Simulation summary

- CoTcF6 in R-3, no. 148: HSE06 hybrid DFT calculated smallest valence-to-conduction band separation at the same k-point 4.76 eV
- ZnAl4O7 in C2/c, no. 15, p-type conduction: r2SCAN + spin-orbit coupling (remark: The holes are so heavy that they may hop rather than move in bands, which the calculation assumes) Seebeck coefficient S at T = 900 K and doping concentration 1e+18 cm⁻³ 883 μV/K, Seebeck coefficient S at T = 900 K and doping concentration 1e+19 cm⁻³ 685 μV/K, Seebeck coefficient S at T = 900 K and doping concentration 1e+20 cm⁻³ 487 μV/K, Seebeck coefficient S at T = 900 K and doping concentration 1e+21 cm⁻³ 288 μV/K